Crystal, Symmetry, Method, Linear dichroism in N K-edge XAS [Mb], Energy of the first N K-edge peak below the conduction band minimum (BSE) [eV]
NF3·HF, P-1, BSE on r2SCAN, 22.45, 8.9